DFT results

r2SCAN+rVV10 run on Cs2RbVTe4 (Pnma, orthorhombic) finished: density = 4.41 g/cm3, signed distance to the hull of all other phases (positive above) = 10 meV per atom, atomisation energy per atom = 3.13 eV per atom